Simulation summary

At the MACE-MPA-0 (machine-learned potential) level, VCoSi (space group P-62m) shows a lowest q = 0 optical phonon frequency ν_opt (minus sign if imaginary) of 118.1 cm⁻¹.
At the r²SCAN level, rhombohedral BaCa3Ge8 (barium calcium germanide) (space group R32) (uniaxially strained by -3% along [0001]) shows a lowest q = 0 optical phonon frequency ν_opt (minus sign if imaginary) of -48.67 cm⁻¹.
According to PBEsol, AuRhO2 (space group P63/mmc) has a lowest q = 0 optical phonon frequency ν_opt (minus sign if imaginary) of 45.70 cm⁻¹.
According to r²SCAN, tetragonal KTlH2F4 (space group I422) has a lowest q = 0 optical phonon frequency ν_opt (minus sign if imaginary) of 57.11 cm⁻¹.
According to PBEsol, wurtzite cadmium(II) oxide has a lowest q = 0 optical phonon frequency ν_opt (minus sign if imaginary) of 55.00 cm⁻¹.
According to LDA, tetragonal intermetallic IrAgCu2 (space group P4/mmm) (pressurized to 5 GPa) has a lowest q = 0 optical phonon frequency ν_opt (minus sign if imaginary) of 106.9 cm⁻¹.
According to r²SCAN, tetragonal Zn8SeTe7 (space group P-4m2) has a lowest q = 0 optical phonon frequency ν_opt (minus sign if imaginary) of 50.70 cm⁻¹, an average lattice thermal conductivity at 300 K of 11.95 W/m-K, a phonon thermal conductivity κ_ph in the plane normal to c at 300 K of 11.91 W/m-K, a κ_ph ∥ c at 300 K of 12.03 W/m-K and a lattice thermal conductivity (κ_xx + κ_yy + κ_zz)/3 at 300 K with one isotope per element of 12.32 W/m-K.
According to PBEsol, rhombohedral intermetallic Au3InSnBi (space group R3) (applied [11-20]–[1-100] shear of +3.6%) has a lowest q = 0 optical phonon frequency ν_opt (minus sign if imaginary) of 32.60 cm⁻¹.
At the PBEsol level, orthorhombic intermetallic V5Ni (space group Cmmm) (pressurized to 3 GPa) shows a lowest q = 0 optical phonon frequency ν_opt (minus sign if imaginary) of 147.9 cm⁻¹.
At the PBEsol level, Cu2Ga2Se3S (space group C2) (at 3 GPa) shows a lowest q = 0 optical phonon frequency ν_opt (minus sign if imaginary) of 60.35 cm⁻¹.
At the PBEsol level, cubic NiMgAs (nickel magnesium arsenide) (space group F-43m) shows a lowest q = 0 optical phonon frequency ν_opt (minus sign if imaginary) of 174.4 cm⁻¹.
At the PBEsol level, orthorhombic LaYCo2Ge2Si4 (space group Amm2) shows a lowest q = 0 optical phonon frequency ν_opt (minus sign if imaginary) of 99.83 cm⁻¹.
At the PBEsol level, orthorhombic intermetallic Be4ZrTi (space group Immm) (+1% biaxial strain in (001), no Poisson relaxation) shows a lowest q = 0 optical phonon frequency ν_opt (minus sign if imaginary) of 84.42 cm⁻¹.
According to r²SCAN, orthorhombic SrLaAgSeTe2 (space group Cmcm) has a lowest q = 0 optical phonon frequency ν_opt (minus sign if imaginary) of 42.22 cm⁻¹.
At the r²SCAN level, anatase-type TaNO ((001) in-plane biaxial strain of -1.5%) shows a lowest q = 0 optical phonon frequency ν_opt (minus sign if imaginary) of 110.0 cm⁻¹, an average high-frequency dielectric constant of 6.647 and a n_∞ (orientational average) of 2.578.
According to PBEsol, Ca2HFBr2 (space group P-4m2) (remark: doubtful: it relaxed to a cell whose proportions differ from the given one's by over 8%) has a lowest q = 0 optical phonon frequency ν_opt (minus sign if imaginary) of 76.74 cm⁻¹, an average high-frequency dielectric constant of 3.673, a n_∞ (orientational average) of 1.916 and a signed birefringence (n_ε − n_ω) of -0.042.
At the rVV10 level, monoclinic LaSc2F3At6 (space group Cm) (in the LaY2F3At6 lattice) shows a lowest q = 0 optical phonon frequency ν_opt (minus sign if imaginary) of -87.10 cm⁻¹.
According to PBEsol, tetragonal CsCdTlF4 (cesium cadmium thallium fluoride) (space group I4mm) (in the CsMgTlF4 lattice) has a lowest q = 0 optical phonon frequency ν_opt (minus sign if imaginary) of -26.07 cm⁻¹, an average high-frequency dielectric constant of 3.189, a n_∞ (orientational average) of 1.786 and a signed birefringence (n_ε − n_ω) of -0.022.
At the Stillinger-Weber (force field) level, rhombohedral Hg2Zn3SSe4 (space group R3m) shows a lowest q = 0 optical phonon frequency ν_opt (minus sign if imaginary) of 30.62 cm⁻¹.
According to r²SCAN, rhombohedral Sn5SSe3Te (space group R3m) (uniaxially strained by +1.5% along [0001]) has a lowest q = 0 optical phonon frequency ν_opt (minus sign if imaginary) of 30.55 cm⁻¹.
At the PBEsol level, CsLiMnTe2 (space group I-4m2) (remark: not the ground state) shows a lowest q = 0 optical phonon frequency ν_opt (minus sign if imaginary) of 52.76 cm⁻¹.
According to PBEsol, hexagonal BaRh3B2 (barium rhodium boride) (space group P6/mmm) ((0001) in-plane biaxial strain of +1%) has a lowest q = 0 optical phonon frequency ν_opt (minus sign if imaginary) of 81.46 cm⁻¹.
According to PBEsol, monoclinic YSc2In2N5 (yttrium scandium indium nitride) (space group Cm) ((001) in-plane biaxial strain of +1.5%) has a lowest q = 0 optical phonon frequency ν_opt (minus sign if imaginary) of 107.8 cm⁻¹, an average high-frequency dielectric constant of 9.666 and a n_∞ (orientational average) of 3.109.
According to PBEsol, GaSeS (space group Pmna) (remark: doubtful: it relaxed to a cell whose proportions differ from the given one's by over 8%) has a lowest q = 0 optical phonon frequency ν_opt (minus sign if imaginary) of 48.87 cm⁻¹, an average high-frequency dielectric constant of 8.499, an average lattice thermal conductivity at 300 K of 2.235 W/m-K, a lattice thermal conductivity (κ_xx + κ_yy + κ_zz)/3 at 300 K with one isotope per element of 2.254 W/m-K and a n_∞ (orientational average) of 2.915.
At the PBEsol level, Ca3Al2Te6 (space group R3) shows a lowest q = 0 optical phonon frequency ν_opt (minus sign if imaginary) of 37.90 cm⁻¹.
According to r2SCAN+D4, orthorhombic LiHSe (lithium hydroselenide) (space group Ama2) has a lowest q = 0 optical phonon frequency ν_opt (minus sign if imaginary) of 80.81 cm⁻¹, an average high-frequency dielectric constant of 3.291 and a n_∞ (orientational average) of 1.814.
At the PET-OMat-S (machine-learned potential) level, orthorhombic Sr4SbCl5 (space group Immm) shows a lowest q = 0 optical phonon frequency ν_opt (minus sign if imaginary) of 38.92 cm⁻¹.
According to r²SCAN, tetragonal TiS2 (titanium(IV) sulfide) (space group P4_2/mnm) (remark: doubtful) has a lowest q = 0 optical phonon frequency ν_opt (minus sign if imaginary) of 51.73 cm⁻¹.
At the PBEsol level, trigonal InAlP2 (indium aluminum phosphide) (space group P3m1) (pressurized to 1 GPa) shows a lowest q = 0 optical phonon frequency ν_opt (minus sign if imaginary) of 70.22 cm⁻¹, an average lattice thermal conductivity at 300 K of 36.20 W/m-K, a phonon thermal conductivity κ_ph in the plane normal to c at 300 K of 40.73 W/m-K, a κ_ph ∥ c at 300 K of 27.15 W/m-K and a lattice thermal conductivity (κ_xx + κ_yy + κ_zz)/3 at 300 K with one isotope per element of 36.32 W/m-K.
According to PET-OMat-S (machine-learned potential), tetragonal intermetallic Fe2Ni3Ag (space group P4/mmm) has a lowest q = 0 optical phonon frequency ν_opt (minus sign if imaginary) of 83.46 cm⁻¹.
According to PBEsol, rhombohedral YNaOS (space group R-3m) (in the YAgOS lattice) has a lowest q = 0 optical phonon frequency ν_opt (minus sign if imaginary) of 110.3 cm⁻¹.
At the PBEsol level, tetragonal intermetallic Y3Co2Ga (space group P4/mmm) ((001) in-plane biaxial strain of -2.25%) shows a lowest q = 0 optical phonon frequency ν_opt (minus sign if imaginary) of 69.73 cm⁻¹.